DFT results

With r2SCAN+rVV10, we obtain for F$\bar{4}$3m InAs (110) with a Pnma Pd$_3$B (001) overlayer a shortest interatomic distance across the interface of 2.07 Å and an interface dipole (ID) of 0.49 eV.
Calculations on P4$_2$/mnm GeO$_2$ (101) with a R$\bar{3}$c NaNO$_3$ (0001) overlayer with r2SCAN+rVV10 yield a shortest interatomic distance across the interface of 2.04 Å.
Calculations on P4$_1$2$_1$2 TeO$_2$ (101) with a P6$_3$/mmc V$_2$AlC (0001) overlayer with r2SCAN+rVV10 yield a shortest interatomic distance across the interface of 1.92 Å and an interface dipole (ID) of 0.63 eV.
Calculations on P2$_1$/m ZrS$_3$ (001) with an I$\bar{4}$2d SiO$_2$ (110) overlayer with r2SCAN+rVV10 yield a shortest interatomic distance across the interface of 2.24 Å.
Calculations on C2/m As$_2$Te$_3$ (100) with an I4$_1$md TaP (101) overlayer with r2SCAN+rVV10 yield a shortest interatomic distance across the interface of 2.27 Å and an interface dipole (ID) of -0.14 eV.
Calculations on R3m InSe (0001) with a P4/mmm MnIr (110) overlayer with r2SCAN+rVV10 yield a shortest interatomic distance across the interface of 2.47 Å and an interface dipole (ID) of 0.22 eV.
Calculations on C2/m In$_2$Ge$_2$O$_7$ (010) with an I4/mcm Ta$_2$Ni (110) overlayer with r2SCAN+rVV10 yield a shortest interatomic distance across the interface of 1.98 Å and an interface dipole (ID) of -0.42 eV.
With r2SCAN+rVV10, we obtain for Fdd2 Y3Ge5(010) on P42/mnm TiO2(100) a shortest interatomic distance across the interface of 2.16 Å and an interface dipole (ID) of -1.86 eV.
Calculations on F$\bar{4}$3m CdS (100) with a Cmcm HfSi$_2$ (010) overlayer with r2SCAN+rVV10 yield a shortest interatomic distance across the interface of 2.53 Å and an interface dipole (ID) of -2.53 eV.
Calculations on R$\bar{3}$m KSmS$_2$ (10$\bar{1}$4) with a Cmcm ZrSi (010) overlayer with r2SCAN+rVV10 yield a shortest interatomic distance across the interface of 2.33 Å and an interface dipole (ID) of 1.21 eV.
Calculations on P3$_1$21 Te (10$\bar{1}$0) with a Fd$\bar{3}$m C (110) overlayer with r2SCAN+rVV10 yield a shortest interatomic distance across the interface of 2.24 Å.
Calculations on Ama2 Sr$_2$GeSe$_4$ (010) with a Fm$\bar{3}$m Au (110) overlayer, lattice match 2 with r2SCAN+rVV10 yield a shortest interatomic distance across the interface of 2.55 Å and an interface dipole (ID) of 1.21 eV.